Crystal; Theory; Remark; Work of interfacial separation [J m-2]
YAg(100)/GeAsSe(001) interface; r2SCAN+rVV10; this method failed a lab check: work of separation; 3.09